{"formula": "Sc2Ga3", "sg": "#43", "xc": "r²SCAN", "R at λ = 450 nm [%]": 46, "R at λ = 550 nm [%]": 53, "R at λ = 633 nm [%]": 57, "R at λ = 650 nm [%]": 58}
{"formula": "La3MgC4", "sg": "#12", "xc": "r²SCAN", "R at λ = 450 nm [%]": 41, "R at λ = 550 nm [%]": 43, "R at λ = 633 nm [%]": 43, "R at λ = 650 nm [%]": 43}
{"formula": "HfIr6Ga5", "sg": "#71", "xc": "r²SCAN", "R at λ = 450 nm [%]": 45, "R at λ = 550 nm [%]": 49, "R at λ = 633 nm [%]": 52, "R at λ = 650 nm [%]": 53}
{"formula": "ThPSe", "sg": "#129", "xc": "r²SCAN", "R at λ = 450 nm [%]": 30, "R at λ = 550 nm [%]": 25, "R at λ = 633 nm [%]": 22, "R at λ = 650 nm [%]": 23}
{"formula": "Ca8RhIn2", "sg": "#12", "xc": "r²SCAN", "R at λ = 450 nm [%]": 51, "R at λ = 550 nm [%]": 56, "R at λ = 633 nm [%]": 58, "R at λ = 650 nm [%]": 58}
{"formula": "Sr3CaY3Te8", "sg": "R-3m", "xc": "r2SCAN+rVV10", "R at λ = 450 nm [%]": 32, "R at λ = 550 nm [%]": 22, "R at λ = 633 nm [%]": 20, "R at λ = 650 nm [%]": 20}
{"formula": "Ag5AuTe4", "sg": "#12", "xc": "r2SCAN+rVV10", "R at λ = 450 nm [%]": 41, "R at λ = 550 nm [%]": 39, "R at λ = 633 nm [%]": 39, "R at λ = 650 nm [%]": 39}
{"formula": "CaLa3As4", "sg": "#221", "xc": "r2SCAN+rVV10", "R at λ = 450 nm [%]": 27, "R at λ = 550 nm [%]": 26, "R at λ = 633 nm [%]": 25, "R at λ = 650 nm [%]": 26}
{"formula": "Ca2Pd3SnGe4", "sg": "#115", "xc": "r²SCAN", "R at λ = 450 nm [%]": 46, "R at λ = 550 nm [%]": 50, "R at λ = 633 nm [%]": 57, "R at λ = 650 nm [%]": 57}
{"formula": "Y4SnPSe2", "sg": "#10", "xc": "r2SCAN+rVV10", "R at λ = 450 nm [%]": 33, "R at λ = 550 nm [%]": 32, "R at λ = 633 nm [%]": 32, "R at λ = 650 nm [%]": 32}
{"formula": "Hf2MnPd", "sg": "#123", "xc": "r²SCAN", "R at λ = 450 nm [%]": 52, "R at λ = 550 nm [%]": 50, "R at λ = 633 nm [%]": 50, "R at λ = 650 nm [%]": 50}
{"formula": "Fe5GaAl2", "sg": "#139", "xc": "r²SCAN", "R at λ = 450 nm [%]": 48, "R at λ = 550 nm [%]": 51, "R at λ = 633 nm [%]": 51, "R at λ = 650 nm [%]": 53}